Calculated properties

| Formula | Space group | Functional | Result |
|---|---|---|---|
| Sn2Pt2Sr | P2_1/m, No. 11 | r2SCAN | unit cell volume 232.2 Å³; number of atoms in the cell 10; volume per atom 23.22 Å³ |
| SnAg6Sb | Pmm2, No. 25 | PBE | unit cell volume (Z = 1) 157.1 Å³; volume per atom 19.64 Å³ |
| CsCl-type rubidium bromide | - | PBEsol | unit cell volume 67.56 Å³; number of atoms in the cell 2 |
| ZrFe2Si2 | I4/mmm, No. 139 | PBEsol | unit cell volume (Z = 2) 135.1 Å³ |
| IrGeP | Pmn21 | WC | unit cell volume (Z = 2) 94.78 Å³ |
| NbNa2PN4 | I-4, No. 82 | r2SCAN | unit cell volume 216.0 Å³; number of atoms in the cell 16 |
| MgCoGa2 | P21/c | r2SCAN | unit cell volume (Z = 4) 237.9 Å³ |
| Zn3MgSe2Te2 | Cmmm, No. 65 | BEEF-vdW | unit cell volume 371.6 Å³; number of formula units Z 2 |